Computed values

monoclinic BaIn2F8 [C2/m, no. 12] | DFT (r2SCAN) | electron polaron coupling constant α: 3.31 | polaron binding energy for electrons: 163 meV | polaron-renormalized electron effective mass: 0.99 mₑ | average LO phonon energy: 47 meV
Ba2IrNbO6 [Fm-3m] | DFT (r2SCAN) | electron polaron coupling constant α: 1.24 | polaron binding energy for electrons: 81 meV | polaron-renormalized electron effective mass: 0.54 mₑ | dimensionless Fröhlich hole–phonon coupling constant: 2.40 | E_bind of the hole polaron: 159 meV
orthorhombic Sr2Ge [Pnma] | DFT (r2SCAN) | electron polaron coupling constant α: 0.584 | polaron binding energy for electrons: 10 meV | polaron-renormalized electron effective mass: 0.29 mₑ | dimensionless Fröhlich hole–phonon coupling constant: 0.764 | E_bind of the hole polaron: 13 meV | hole polaron effective mass: 0.44 mₑ
rhombohedral Sr3ScRhO6 [R-3c, no. 167] | DFT (r2SCAN) | electron polaron coupling constant α: 6.34 | dimensionless Fröhlich hole–phonon coupling constant: 3.64 | E_bind of the hole polaron: 211 meV | hole polaron effective mass: 5.3 mₑ | average LO phonon energy: 56 meV
ZnS [P63mc] | DFT (r2SCAN) | electron polaron coupling constant α: 0.525 | polaron binding energy for electrons: 22 meV | polaron-renormalized electron effective mass: 0.21 mₑ
monoclinic SmZrF7 [P21, no. 4] | DFT (r2SCAN) | electron polaron coupling constant α: 10.4 | dimensionless Fröhlich hole–phonon coupling constant: 25.8 | average LO phonon energy: 51 meV
monoclinic SiSeS [C2/m, no. 12] | r²SCAN+rVV10 and r²SCAN | electron polaron coupling constant α: 0.637 | polaron binding energy for electrons: 39 meV | polaron-renormalized electron effective mass: 0.94 mₑ | dimensionless Fröhlich hole–phonon coupling constant: 0.784 | E_bind of the hole polaron: 48 meV | hole polaron effective mass: 1.7 mₑ
paralaurionite (lead hydroxide chloride) | r²SCAN+rVV10 and r²SCAN | electron polaron coupling constant α: 2.69 | polaron binding energy for electrons: 85 meV | polaron-renormalized electron effective mass: 0.77 mₑ | dimensionless Fröhlich hole–phonon coupling constant: 5.08 | E_bind of the hole polaron: 169 meV | average LO phonon energy: 30 meV